First-principles data

tetragonal Ti4Nb3Bi [P4/mmm] by DFT (r2SCAN) => elastic constant (C11) 165 GPa, elastic constant (C12) 87.0 GPa, elastic constant (C13) 104 GPa, elastic constant (C33) 162 GPa, elastic constant (C44) 59.8 GPa, elastic constant (C66) 32.3 GPa
monoclinic CsTlNbBr6 [C2/c] by r2SCAN+rVV10 => electrons per atom (filled shells, Cs 5p) 6.0, band centre from the valence band top (filled shells, Cs 5p) -8.56 eV, electrons per atom (filled shells, Tl 6s) 1.9, band centre from the valence band top (filled shells, Tl 6s) -4.90 eV, electrons per atom (filled shells, Tl 6p) 0.8, electrons per atom (filled shells, Nb 4d) 3.6